1. hexagonal Zr4AlC3 (P6_3/mmc, no. 194): r²SCAN shear modulus 125 GPa, Young's modulus 298 GPa, Poisson ratio 0.20, density 5.81 g/cm³, hydrostatic bulk modulus 163 GPa, universal anisotropy index 0.05
2. cubic Mg3ZnSe4 (P-43m, no. 215), (110) slab, top layer MgZnSe2, then Mg2Se2, from the bulk band edges: HSE06 surface electron affinity 3.6 eV
3. monoclinic Ca2Ti3O8 (C2/m, no. 12): r2SCAN, without spin-orbit coupling, over all directions mean electron effective mass 2.26 m_e
4. tetragonal Zr4TaC4 (I4/m, no. 87): PBEsol density of states within about 0.2 eV of the Fermi level 0.468 states/eV per atom
5. Ti6SiSn2 (P-62m): r²SCAN density of states within about 0.2 eV of the Fermi level 0.506 states/eV per atom
6. orthorhombic chromium(II) chloride (CrCl2) (Pnnm, no. 58): r2SCAN+U distance to the next valence band of its spin 0.08 eV
7. triclinic RbGeTe3 (P-1, no. 2): r2SCAN+rVV10 mean Bader basin volume (Rb) 30.1 Å³, mean Bader basin volume (Ge) 19.7 Å³, mean Bader basin volume (Te) 45.1 Å³
8. hexagonal CaAu2In (P6_3/mmc, no. 194), gallium replacing indium, sublattice concentration 1/8: HSE06 density of states within about 0.4 eV of the Fermi level 0.316 states/eV per atom
9. hexagonal LaCu2(0001) on rhombohedral YOF(0001): r2SCAN+rVV10 (remark: this method failed a lab check: work of separation) work of separation 0.44 J/m²
10. orthorhombic Sr3BiAs (Pmmn, no. 59), evaluated at temperature T = 300 K: r2SCAN+rVV10 lattice thermal conductivity 0.62 W/(m K), isotopically pure lattice thermal conductivity 0.62 W/(m K), lattice thermal conductivity in 100 nm grains 0.56 W/(m K), lattice thermal diffusivity 0.55 mm²/s, isochoric heat capacity 1.13 MJ/(m³ K), heat capacity weighted anharmonic linewidth percent of frequency 6.7
11. glassy Zn0.57In0.43O1.215: r2SCAN with HSE06's shift (remark: a learned potential made the glass) refractive index at 633 nm 2.178
12. trigonal TiPt3Al2 (P-3m1, no. 164): r²SCAN interband ε2 (0.5 eV) 89, interband ε2 (0.75 eV) 48, interband ε2 (1 eV) 34, interband ε2 (1.25 eV) 25, interband ε2 (1.5 eV) 21, interband ε2 (2 eV) 16
13. monoclinic Sr2AcNbO6 (P2_1/c, no. 14): r²SCAN field gradient Vzz (Nb) 2.67 ×10²¹ V/m², field gradient's asymmetry (Nb) 0.98, quadrupole coupling size (Nb) 20.7 MHz, highest NQR line (Nb) 3.16 MHz
14. HgGeF6 (R-3): HSE06+BSE binding energy of the lowest direct exciton 1.359 eV, refractive index at 589 nm with excitons 1.665
15. trigonal NbSTe (P3m1, no. 156), using the VSTe cell parameters: r2SCAN+rVV10 mean distance to the nearest neighbour 2.571 Å, mean distance from the Nb site to its 3 nearest neighbours 2.458 Å
16. monoclinic La3Rh2In3 (C2/m, no. 12): r²SCAN superconducting gap 0.071 meV, London penetration depth 83 nm, coherence length 840 nm, Sommerfeld coefficient with phonon enhancement 14 mJ/(K² mol of formula units), states of both spins at Fermi level 0.49 per eV per atom, plasma energy 2.9 eV